DFT results

With PET-MAD, harmonic, at constant volume, on a structure that the potential relaxed and DFT didn't, we obtain for AuScO in P4/nmm a MLIP harmonic CV(298 K) of 64.2 J/(mol K). With DFT-r2SCAN, we obtain for Hf3ZrC2 in R-3m an E_above_hull of 44 meV atom⁻¹, an E_coh per atom of 7.40 eV atom⁻¹, a density of states at the Fermi level of 0.57 per eV per atom, a Sommerfeld parameter γ from the bare DOS at EF of 7.98 mJ/(mol K²), a density ρ of 10.87 g/cm3 and a ΔEf with SOC of -0.733 eV atom⁻¹. With PBEsol+DMFT, we obtain for Pt6CoW in Fmmm (keeping the WCoNi6 lattice) an electronic specific heat coefficient of 15.592 mJ/(mol K²). Calculations on Sn6Au2PtNi in P2_1/c with DFT-r2SCAN yield an E_above_hull of 69 meV atom⁻¹, an E_coh per atom of 3.84 eV atom⁻¹, a density of states at the Fermi level of 0.36 per eV per atom, a Sommerfeld parameter γ from the bare DOS at EF of 8.4 mJ/(mol K²), a density ρ of 10.16 g/cm3 and a ΔEf with SOC of -0.166 eV atom⁻¹. With DFT-r2SCAN, we obtain for Ga4Au4Ba in P4_2/nmc an E_above_hull of 4 meV atom⁻¹, an E_coh per atom of 3.47 eV atom⁻¹, a density of states at the Fermi level of 0.40 per eV per atom, a Sommerfeld parameter γ from the bare DOS at EF of 8.55 mJ/(mol K²), a density ρ of 10.66 g/cm3 and a ΔEf with SOC of -0.480 eV atom⁻¹. With PBEsol+DMFT, we obtain for Zn3Ni2Y in P6/mmm an electronic specific heat coefficient of 9.996 mJ/(mol K²). With DFT-r2SCAN, we obtain for Al3Ag2IrZrHf2 in Amm2 an E_above_hull of 71 meV atom⁻¹, an E_coh per atom of 5.18 eV atom⁻¹, a density of states at the Fermi level of 0.59 per eV per atom, a Sommerfeld parameter γ from the bare DOS at EF of 12.42 mJ/(mol K²), a density ρ of 9.60 g/cm3 and a ΔEf with SOC of -0.506 eV atom⁻¹. In the lab, Be2C (Fm-3m) shows a heat capacity of 41.97 J/(mol K) (CaF2 type). Calculations on Be2C in Fm-3m with DFT-r2SCAN yield a constant-volume heat capacity at 50 K of 0.3 J/(mol K), a constant-volume heat capacity at 100 K of 3.0 J/(mol K), a constant-volume heat capacity at 200 K of 20.1 J/(mol K), a constant-volume heat capacity at 298 K of 37.5 J/(mol K), a constant-volume heat capacity at 600 K of 61.8 J/(mol K) and a constant-volume heat capacity at 1000 K of 69.6 J/(mol K). Calculations on amorphous Si80B20 oxynitride with 80% N with r2SCAN+rVV10 (remark: a learned potential made the glass) yield a vibrational contribution to the entropy at 300 K of 1.175 k_B per atom and a phonon zero-point energy of 117 meV atom⁻¹. With r2SCAN+rVV10, we obtain for In0.71Sn0.18Al0.11O1.59 glass (remark: a learned potential made the glass) a vibrational contribution to the entropy at 300 K of 2.55 k_B per atom and a phonon zero-point energy of 64.8 meV atom⁻¹. With DFT-r2SCAN, we obtain for AuTiZr2N in P4/mmm an E_above_hull of 35 meV atom⁻¹, an E_coh per atom of 5.97 eV atom⁻¹, a density of states at the Fermi level of 0.44 per eV per atom, a Sommerfeld parameter γ from the bare DOS at EF of 5.20 mJ/(mol K²), a density ρ of 8.93 g/cm3 and a ΔEf with SOC of -1.131 eV atom⁻¹. Calculations on ZnY3PO3F2 in R-3m with r2SCAN, harmonic, at constant volume yield a r²SCAN-calculated harmonic lattice heat capacity Cv at 298 K of 211 J/(mol K). With DFT-r2SCAN, we obtain for Ga2InCdSr in I-4m2 an E_above_hull of 0.0 meV atom⁻¹, an E_coh per atom of 2.63 eV atom⁻¹, a density of states at the Fermi level of 0.23 per eV per atom, a Sommerfeld parameter γ from the bare DOS at EF of 2.70 mJ/(mol K²) and a density ρ of 6.35 g/cm3. With DFT-r2SCAN, we obtain for Ga2Y5Si2 in Cmce an E_above_hull of 76 meV atom⁻¹, an E_coh per atom of 4.68 eV atom⁻¹, a density of states at the Fermi level of 0.84 per eV per atom, a Sommerfeld parameter γ from the bare DOS at EF of 17.82 mJ/(mol K²) and a density ρ of 4.89 g/cm3. With DFT-r2SCAN, we obtain for post-perovskite RhCaO3 a constant-volume heat capacity at 50 K of 8.5 J/(mol K), a constant-volume heat capacity at 100 K of 33.0 J/(mol K), a constant-volume heat capacity at 200 K of 75.0 J/(mol K), a constant-volume heat capacity at 298 K of 96.5 J/(mol K), a constant-volume heat capacity at 600 K of 116.5 J/(mol K) and a constant-volume heat capacity at 1000 K of 121.5 J/(mol K). With DFT-r2SCAN, we obtain for Ta8Ru in I4/mmm an E_above_hull of 8 meV atom⁻¹, an E_coh per atom of 7.92 eV atom⁻¹, a density of states at the Fermi level of 0.93 per eV per atom, a Sommerfeld parameter γ from the bare DOS at EF of 19.62 mJ/(mol K²), a density ρ of 16.38 g/cm3 and a ΔEf with SOC of -0.152 eV atom⁻¹.